{"compound": "Li4Nb3V3Sb2O16", "space_group": "Cm", "method": "r2SCAN+U", "Sb 5p PDOS per atom integrated over occupied states": 1.4, "VBM-referenced center of mass of the occupied Sb 5p partial DOS [eV]": -5.70, "O 2p PDOS per atom integrated over occupied states": 5.0, "VBM-referenced center of mass of the occupied O 2p partial DOS [eV]": -4.77}